Computed values

Calculations on L11 CuPt (space group R$\bar{3}$m) with DFT-PBEsol yield a conventional cell volume (hexagonal axes) of 80.44 Å³ and a number of formula units Z of 3.
Calculations on La3CO2 (space group P-3m1) with DFT-r2SCAN yield a cell volume (6 atoms) of 112.0 Å³.
Calculations on In$_3$O$_6$Y (space group R3) with DFT-HSE06 yield a unit-cell volume (hexagonal axes) of 393.9 Å³ and a number of formula units Z of 3.
Calculations on CuS (space group F-43m) with DFT (LDA) yield a volume of the unit cell (8 atoms) of 132.2 Å³.
Calculations on Ca$_2$Cl$_2$CuO$_2$ (space group I4/mmm) with DFT-r2SCAN yield a unit-cell volume (14 atoms) of 224.7 Å³ and a volume per atom of 16.05 Å³.
With DFT-PBEsol, we obtain for Mg$_3$N$_6$W$_2$ (space group I4/mmm) a conventional cell volume (22 atoms) of 263.9 Å³ and a volume per atom of 11.99 Å³.
Calculations on GaLi$_2$Se$_4$Tl (space group I$\bar{4}$2m) with PET-MAD-S 1.6 (machine-learned potential) yield a cell volume (Z = 2) of 400.2 Å³ and a volume per atom of 25.02 Å³.
Calculations on La$_4$MgZn$_2$ (space group R$\bar{3}$m) with DFT-r2SCAN yield a unit cell volume (hexagonal axes) of 621.5 Å³ and a number of atoms in the cell of 21.
Calculations on Cl$_5$Cs$_3$I$_2$Sr$_2$ (space group I4/mmm) with r2SCAN+rVV10 yield a unit cell volume of 953.5 Å³ and a number of atoms in the cell of 24.
With DFT-r2SCAN, we obtain for IrLaNi (space group Imma) a unit cell volume (Z = 4) of 211.2 Å³.
With DFT-r2SCAN, we obtain for B$_4$Li$_9$Rh$_7$ (space group Cmmm) a cell volume V (Z = 2) of 460.8 Å³.
Calculations on zeta-Nb$_2$O$_5$ with DFT (LDA) yield a cell volume of 326.2 Å³, a number of formula units Z of 4 and a volume per atom of 11.65 Å³.
With SevenNet-0 (machine-learned potential), we obtain for Al$_3$GaIn$_2$P$_6$ (space group P31m) a conventional cell volume of 270.4 Å³ and a number of atoms in the cell of 12.
With DFT-r2SCAN, we obtain for vacancy-ordered double perovskite Cl$_6$Rb$_2$Ti (space group Fm$\bar{3}$m) a conventional cell volume (Z = 4) of 994.2 Å³ and a volume per atom of 27.62 Å³.
With DFT-PBE, we obtain for Ac$_2$O$_2$Se (space group Pnma) a unit cell volume (Z = 4) of 455.2 Å³.
With DFT-HSE06, we obtain for Ni$_5$Pt$_3$Si$_4$ (space group I$\bar{4}$2m) a unit-cell volume of 320.4 Å³ and a number of formula units Z of 2.